{"compound": "hafnium tin carbide (Hf₃SnC₂)", "space_group": "No. 194", "method": "DFT (PBEsol)", "density of states within about 0.4 eV of the Fermi energy [states/eV per atom]": 0.245}
{"compound": "Fe2GeS4", "space_group": "P-42m", "system": "(100) surface", "method": "DFT (r2SCAN)", "surface ionization potential [eV]": 5.48}
{"compound": "CaBi2O(PO4)2", "space_group": "Pnma", "method": "DFT (r2SCAN)", "2p orbital population per O atom (occupied states)": 5.1, "mean energy of the filled oxygen 2p states measured from the valence band edge [eV]": -3.17}
{"compound": "yttrium orthovanadate (YVO₄)", "space_group": "No. 141", "measured": "band gap = 3.8 eV", "method": "r2SCAN+U", "theoretical bandgap energy [eV]": 3.37}
{"compound": "ordered ScGa₀.₂₅Al₀.₇₅", "space_group": "No. 166", "method": "DFT (r2SCAN)", "L* value": 82, "a*": -1, "yellowness (b*)": 4, "chroma C*": 4}
{"compound": "monazite-type neodymium(III) arsenate", "method": "DFT (r2SCAN)", "remark": "4f levels left out", "energy above the ground-state hull [meV per atom]": 9, "volumetric mass density [g cm⁻³]": 5.89}
{"compound": "Mn(SO₄)Cl", "space_group": "No. 15", "method": "hybrid DFT (HSE06)", "largest sphere-integrated Mn moment magnitude [Bohr magnetons]": 3.39}
{"compound": "ordered Mg₀.₅Cd₀.₅S₀.₂₅Te₀.₇₅", "space_group": "No. 8", "system": "-1.2% equibiaxial strain in (001)", "method": "hybrid DFT (HSE06)", "theoretical smallest direct gap [eV]": 2.038}
{"compound": "nickel iridium fluoride (NiIrF₆)", "space_group": "No. 163", "method": "r2SCAN+U", "K/G": 1.89, "longitudinal sound velocity v_L [km/s]": 4.06, "transverse speed of sound [km/s]": 2.26, "Debye sound velocity v_D [km/s]": 2.51, "θ_Debye [K]": 328, "minimal lattice thermal conductivity (k_min) [W/(m·K)]": 0.92}
{"compound": "Pb3CdSnS5", "space_group": "R3m", "system": "+1% uniaxial strain along [0001]", "method": "PET-OMat-S (machine-learned potential)", "lowest zone-centre optic mode frequency (negative when imaginary) [cm-1]": 28.17}
{"compound": "BaGa₄Al₃ intermetallic", "space_group": "No. 123", "method": "DFT (r2SCAN)", "L* value": 85, "a*": -1, "yellowness (b*)": 0.00, "chroma C*": 1}
{"compound": "Cu₂ZnTeO₆", "space_group": "No. 15", "method": "hybrid DFT (HSE06)", "largest sphere-integrated Cu moment magnitude [Bohr magnetons]": 0.74}
{"compound": "cesium lithium iridium bromide (Cs₂LiIrBr₆)", "space_group": "No. 164", "method": "r2SCAN+rVV10", "size of the Li NMR quadrupolar coupling C_Q [MHz]": 0.014, "max. NQR freq. (Li) [MHz]": 0.007, "Br-site V_zz [×10²¹ V/m²]": 40.0, "(V_xx − V_yy)/V_zz at the Br site": 0.12, "size of the Br NMR quadrupolar coupling C_Q [MHz]": 299, "max. NQR freq. (Br) [MHz]": 150}
{"compound": "KLu(SeO4)2", "space_group": "R-3", "method": "DFT (r2SCAN)", "average Bader volume per K atom [Å^3]": 20.8, "average Bader volume per Lu atom [Å^3]": 12.0, "average Bader volume per Se atom [Å^3]": 8.3, "average Bader volume per O atom [Å^3]": 16.9}
{"compound": "copper titanium selenide (CuTiSe₂)", "space_group": "No. 156", "method": "r2SCAN+rVV10", "net magnetization [μ_B/atom]": 0.25}
{"compound": "stannite Ag₂CdGeSe₄", "space_group": "No. 121", "method": "r2SCAN + SOC", "remark": "The undoped crystal's own electrons and holes change the coefficient by 10 μV/K or more up to 10¹⁹ per cm³ at 600 K and up to 10²⁰ at 900 K, and the second set's often at heavier doping and lower temperature too. Those values, of which some even have their sign reversed, hang on the gap, and on giving electrons and holes the same relaxation time. r2SCAN usually makes a gap too narrow. HSE06 gives these bands a gap of 0.81 eV", "thermoelectric power of the undoped crystal parallel to the a axis at 300 K [μV/K]": -372, "thermoelectric power of the undoped crystal parallel to the a axis at 600 K [μV/K]": -182, "thermoelectric power of the undoped crystal parallel to the a axis at 900 K [μV/K]": -120, "intrinsic Seebeck coefficient along the c axis at 300 K [μV/K]": -349, "intrinsic Seebeck coefficient along the c axis at 600 K [μV/K]": -180, "intrinsic Seebeck coefficient along the c axis at 900 K [μV/K]": -135}
{"compound": "HfNi₉Ga₂ intermetallic", "space_group": "No. 123", "method": "r2SCAN + SOC", "m_orb(Hf) for M ∥ c [Bohr magnetons]": -0.002, "orbital moment μ_L of Hf for spins parallel to the a axis [Bohr magnetons]": -0.002}
{"compound": "Ge₂Te₃", "space_group": "No. 166", "system": "(11-20) surface, slab thickness = 4.1 Å", "method": "WC", "density of states within about 0.2 eV of the Fermi energy [states/eV per atom]": 0.595}
{"compound": "ZnIn₂Te₃S", "space_group": "No. 1", "method": "r2SCAN+rVV10 and r2SCAN", "remark": "signs depend on the cell's orientation", "piezoelectric constant e31 [C m⁻²]": 0.04, "piezoelectric constant e32 [C m⁻²]": -0.03, "piezoelectric constant e33 [C m⁻²]": -0.04, "piezoelectric constant e34 [C m⁻²]": 0.01, "piezoelectric constant e35 [C m⁻²]": 0.02, "piezoelectric constant e36 [C m⁻²]": 0.17}
{"compound": "orthorhombic Mo₂C (010)/tetragonal GeO₂ (110) interface", "method": "r2SCAN+rVV10", "shortest nearest-neighbour distance across the interface [Å]": 2.02}
{"compound": "LuAu2In", "space_group": "Fm-3m", "method": "DFT (r2SCAN)", "interband contribution to ε_2 at 0.5 eV": 15, "interband contribution to ε_2 at 0.75 eV": 43, "interband contribution to ε_2 at 1 eV": 47, "interband contribution to ε_2 at 1.25 eV": 39, "interband contribution to ε_2 at 1.5 eV": 34, "interband contribution to ε_2 at 2 eV": 9.5}
{"compound": "Ti₅Rh₃ intermetallic", "space_group": "No. 229", "method": "DFT (r2SCAN)", "plasma frequency ω_p [eV]": 3.60, "v_F,rms [×10⁵ m/s]": 2.48, "product of resistivity and mean free path [×10⁻¹⁶ Ω m²]": 10.7}
{"compound": "potassium erbium thulium oxide (K₃Er₂TmO₆)", "space_group": "No. 12", "method": "DFT (r2SCAN)", "3p orbital population per K atom (occupied states)": 6.0, "mean energy of the filled potassium 3p states measured from the valence band edge [eV]": -12.23, "5d orbital population per Er atom (occupied states)": 1.2, "mean energy of the filled erbium 5d states measured from the valence band edge [eV]": -1.70, "5d orbital population per Tm atom (occupied states)": 1.2, "mean energy of the filled thulium 5d states measured from the valence band edge [eV]": -1.69}
{"compound": "Pd₃PtAl₄ intermetallic", "space_group": "No. 146", "method": "DFT (r2SCAN)", "unscreened Drude plasma frequency ħω_p [eV]": 3.68, "smallest eigenvalue of the unscreened plasma frequency tensor [eV]": 3.57, "lowest plasmon energy [eV]": 19.25, "localised surface plasmon Q factor (−ε_1/ε_2) for 633 nm light": 0.24, "solar absorptance of an opaque sample [%]": 45, "daylight transmission at 10 nm thickness [%]": 33}